First-principles data

Ba2UCmO6 in #225
functional: r2SCAN+U
density: 8.12 g/cm³
net moment: 8 μB per formula unit

Tl2YGaBr6 in #146
functional: r2SCAN+rVV10
electron effective mass: 1.40 electron masses

Bi(0001)/InSe monolayer
functional: r2SCAN+rVV10 with HSE06 band edges
remark: this method failed a lab check: a barrier's change between two contacts, against spectra
electron barrier: 0.231 eV
hole barrier: 2.181 eV

Ca2ZrS4 in #55
functional: r²SCAN
electron Frohlich coupling: 2.62
electron polaron binding: 91 meV
hole Frohlich coupling: 2.65
hole polaron binding: 90 meV
mean longitudinal polar phonon: 33 meV